formula & space group & case & method & computed energy band gap [eV] & measured \\
\hline
MgAl$_2$P$_2$ & No. 194 & - & HSE06 & 0.26 & - \\
NiCuSb$_2$ & No. 164 & - & r2SCAN & 0.00 & - \\
Li$_4$Br$_3$Cl & No. 221 & - & PBEsol & 5.27 & - \\
Cs$_3$Mg$_2$F$_7$ & No. 139 & - & HSE06 & 8.42 & - \\
ScYAlN$_3$ & No. 156 & - & GW (G₀W₀@PBEsol) & 1.09 & - \\
rock salt RbCl & No. 225 & at 0.5 GPa & PBEsol & 4.99 & RbCl (rock salt, Fm-3m) at ambient pressure: band gap = 8.5 eV (mostly low-temperature values) \\